Computed values

Y₂Ir₂Ga in Immm, no. 71 was studied in r²SCAN, where its single-crystal elastic constant C11 equals 212 GPa, its single-crystal elastic constant C12 equals 111 GPa, its single-crystal elastic constant C13 equals 104 GPa, its single-crystal elastic constant C22 equals 243 GPa, its single-crystal elastic constant C23 equals 66.8 GPa and its single-crystal elastic constant C33 equals 189 GPa.
Sr₄MnN₄ in Pnma, no. 62 was studied in r²SCAN, where its single-crystal elastic constant C11 equals 67.8 GPa, its single-crystal elastic constant C12 equals 44.6 GPa, its single-crystal elastic constant C13 equals 31.9 GPa, its single-crystal elastic constant C22 equals 133 GPa, its single-crystal elastic constant C23 equals 40.1 GPa and its single-crystal elastic constant C33 equals 89.7 GPa.
Within r²SCAN, Ca3Y5Se8 in R-3m is found to have a single-crystal elastic constant C11 of 126 GPa, a single-crystal elastic constant C12 of 35.2 GPa, a single-crystal elastic constant C13 of 51.5 GPa, a single-crystal elastic constant C33 of 110 GPa, a single-crystal elastic constant C44 of 60.6 GPa and a single-crystal elastic constant C14 of -22.6 GPa.
barium tetrapolyphosphate in P-1, no. 2 was studied in r²SCAN, where its single-crystal elastic constant C45 equals 4.2 GPa, its single-crystal elastic constant C46 equals 6.7 GPa and its single-crystal elastic constant C56 equals -0.4 GPa.
Within r²SCAN, CaZrIr₄Si₄ in P4/mmm, no. 123 is found to have a single-crystal elastic constant C11 of 335 GPa, a single-crystal elastic constant C12 of 144 GPa, a single-crystal elastic constant C13 of 106 GPa, a single-crystal elastic constant C33 of 308 GPa, a single-crystal elastic constant C44 of 95.3 GPa and a single-crystal elastic constant C66 of 154 GPa.
SnSbAs2 in Cm was studied in r²SCAN+rVV10, where its single-crystal elastic constant C46 equals 13.3 GPa.
C₁₄H₁₁KO₄ in C2/c, no. 15 was studied in r²SCAN+rVV10, where its single-crystal elastic constant C11 equals 48.0 GPa, its single-crystal elastic constant C12 equals 4.6 GPa, its single-crystal elastic constant C13 equals 9.7 GPa, its single-crystal elastic constant C22 equals 18.8 GPa, its single-crystal elastic constant C23 equals 9.2 GPa and its single-crystal elastic constant C33 equals 30.6 GPa.
Within r²SCAN, lead(II) chromate in P2₁/c, no. 14 is found to have a single-crystal elastic constant C44 of 26.9 GPa, a single-crystal elastic constant C55 of 14.3 GPa, a single-crystal elastic constant C66 of 17.5 GPa, a single-crystal elastic constant C15 of 2.3 GPa, a single-crystal elastic constant C25 of -6.9 GPa and a single-crystal elastic constant C35 of -2.4 GPa.
VN2F4 in P2/m was studied in r²SCAN+U+rVV10, where its single-crystal elastic constant C11 equals 19.6 GPa, its single-crystal elastic constant C12 equals 7.2 GPa, its single-crystal elastic constant C13 equals 5.2 GPa, its single-crystal elastic constant C22 equals 133 GPa, its single-crystal elastic constant C23 equals 2.7 GPa and its single-crystal elastic constant C33 equals 15.4 GPa.
LaCu₂Zn₅ in Immm, no. 71 was studied in r²SCAN, where its single-crystal elastic constant C11 equals 105 GPa, its single-crystal elastic constant C12 equals 76.4 GPa, its single-crystal elastic constant C13 equals 73.6 GPa, its single-crystal elastic constant C22 equals 146 GPa, its single-crystal elastic constant C23 equals 54.5 GPa and its single-crystal elastic constant C33 equals 115 GPa.
ordered Ca₃As₁.₅P₀.₅ in P2₁/c, no. 14 was studied in r²SCAN+rVV10, where its single-crystal elastic constant C11 equals 73.5 GPa, its single-crystal elastic constant C12 equals 32.7 GPa, its single-crystal elastic constant C13 equals 26.1 GPa, its single-crystal elastic constant C22 equals 96.1 GPa, its single-crystal elastic constant C23 equals 30.5 GPa and its single-crystal elastic constant C33 equals 52.2 GPa.
C₆H₂O₂N₂Cl₂ in P-1, no. 2 was studied in r²SCAN+rVV10, where its single-crystal elastic constant C24 equals -0.3 GPa, its single-crystal elastic constant C25 equals 0.5 GPa, its single-crystal elastic constant C26 equals 6.0 GPa, its single-crystal elastic constant C34 equals 6.3 GPa, its single-crystal elastic constant C35 equals -4.9 GPa and its single-crystal elastic constant C36 equals 1.5 GPa.
NbAuGa in P2₁/m, no. 11 was studied in r²SCAN, where its single-crystal elastic constant C11 equals 199 GPa, its single-crystal elastic constant C12 equals 130 GPa, its single-crystal elastic constant C13 equals 100 GPa, its single-crystal elastic constant C22 equals 233 GPa, its single-crystal elastic constant C23 equals 128 GPa and its single-crystal elastic constant C33 equals 207 GPa.
vanadium dioxide fluoride in P1, no. 1 was studied in r²SCAN, where its single-crystal elastic constant C24 equals 5.5 GPa, its single-crystal elastic constant C25 equals 5.3 GPa, its single-crystal elastic constant C26 equals 4.2 GPa, its single-crystal elastic constant C34 equals 16.8 GPa, its single-crystal elastic constant C35 equals 8.2 GPa and its single-crystal elastic constant C36 equals -5.9 GPa.
C₄H₁₀Cl₃N₂O₂U in P-1, no. 2 was studied in r²SCAN+rVV10, where its single-crystal elastic constant C45 equals 1.3 GPa, its single-crystal elastic constant C46 equals 1.7 GPa and its single-crystal elastic constant C56 equals 0.5 GPa.
Within r²SCAN+rVV10, AgBi₂O₃F in P2₁/m, no. 11 is found to have a single-crystal elastic constant C46 of -4.6 GPa.